Formula, Space group, System, Theory, Remark, Result
rhombohedral ordered In₀.₅Ga₀.₅As₀.₂₅Sb₀.₇₅, "R3̄m, rhombohedral", "under uniaxial strain of -2.25% in the [0001] direction, other dimensions fixed", r2SCAN, -, strain energy Es 3.276 meV atom⁻¹; uniaxial stress (tension positive) -1.922 GPa
trigonal IrLiTe₂, "P3̄m1, trigonal", [112̄0]–[11̄00] shear strain: +6.75%, LDA, -, strain energy Es 14.33 meV atom⁻¹; tangential stress 3.203 GPa
BaZrF6, Cmme, +1.5% biaxial strain in the (001) plane, PBEsol, -, strain energy Es 2.511 meV atom⁻¹; mean in-plane stress (negative in compression) 1.814 GPa
Ruddlesden-Popper SnBa₂O₄, "I4/mmm, tetragonal", uniaxial [110] strain of -1%, rigid-ion Morse (force field), -, strain energy Es 0.910 meV atom⁻¹; uniaxial stress (tension positive) -1.807 GPa
trigonal CaB₂F₈, "P3̄m1, trigonal", +1.6% isotropic strain within the (0001) plane, rev-vdW-DF2, -, strain energy Es 1.443 meV atom⁻¹; mean in-plane stress (negative in compression) 1.332 GPa
anatase (TiO₂), -, uniaxial [100] strain of -0.75%, PET-MAD-S 1.6+D3(BJ) (machine-learned potential), -, strain energy Es 0.539 meV atom⁻¹; uniaxial stress (tension positive) -1.939 GPa
Mo2Cr3C2, C2/m, "+2.4% uniaxial strain along [100], other dimensions held", PBEsol, -, strain energy Es 8.164 meV atom⁻¹; uniaxial stress (tension positive) 10.35 GPa
monoclinic Ga₄NP₂As, "Cm, monoclinic", "under uniaxial strain of +3% in the [001] direction, other dimensions fixed", PBEsol, -, strain energy Es 8.486 meV atom⁻¹; uniaxial stress (tension positive) 4.912 GPa
rhombohedral WTe₂, "R3m, rhombohedral", +3% isotropic strain within the (0001) plane, r2SCAN+rVV10, -, strain energy Es 21.46 meV atom⁻¹; mean in-plane stress (negative in compression) 4.283 GPa
cubic Ag₁₅P₄S₁₆Cl₃, "I4̄3d, cubic", "(110) in-plane biaxial strain of +3%, no out-of-plane cell relaxation", r2SCAN, -, strain energy Es 13.12 meV atom⁻¹; mean in-plane stress (negative in compression) 3.012 GPa
Na3Li3TePo2, Imm2, +2.25% uniaxial strain along [001], PBEsol, -, strain energy Es 1.259 meV atom⁻¹; uniaxial stress (tension positive) 0.625 GPa
alpha-As₂Te₃, -, uniaxial [001] strain of -1.5%, r2SCAN+D3(BJ), -, strain energy Es 0.765 meV atom⁻¹; uniaxial stress (tension positive) -0.568 GPa
wurtzite SiC, -, +1.6% isotropic strain within the (112̄0) plane, GFN1-xTB (tight binding), -, strain energy Es 8.121 meV atom⁻¹; mean in-plane stress (negative in compression) 7.069 GPa
orthorhombic MoTi₄GeSi₂, "Imm2, orthorhombic", "(001) in-plane biaxial strain of +2.4%, no out-of-plane cell relaxation", r2SCAN, doubtful, strain energy Es 16.26 meV atom⁻¹
t-Se, -, -2.25% isotropic strain within the (101̄0) plane, rVV10, -, strain energy Es 4.664 meV atom⁻¹; mean in-plane stress (negative in compression) -1.226 GPa
trigonal TlLiS, "P3m1, trigonal", [0001]–[11̄00] shear strain: +1.12%, r2SCAN+D4, -, strain energy Es 0.036 meV atom⁻¹; tangential stress 0.045 GPa
sphalerite ZnTe, -, [110]–[001] shear strain: +2.25%, bond-order (force field), -, strain energy Es 1.141 meV atom⁻¹; tangential stress 0.592 GPa
trigonal SnSi₂, "P3m1, trigonal", +3.6% isotropic strain within the (0001) plane, r2SCAN, -, strain energy Es 30.35 meV atom⁻¹; mean in-plane stress (negative in compression) 5.117 GPa
trigonal Al₃PAs₂, "P3m1, trigonal", +0.8% isotropic strain within the (0001) plane, LDA, -, strain energy Es 1.475 meV atom⁻¹; mean in-plane stress (negative in compression) 1.365 GPa